Ru2PtAl3 (Cmmm) by GGA-PBEsol -> lowest zone-center optical phonon frequency (negative if imaginary) 111.4 cm^-1